Y3Pa4C10 (space group No. 139) / PET-MAD, by thermodynamic integration / uMLIP-predicted melting point: 1862 K / ΔH_fus (uMLIP): 287 kJ/mol / volume change on fusion calculated with a universal interatomic potential: 1.1 %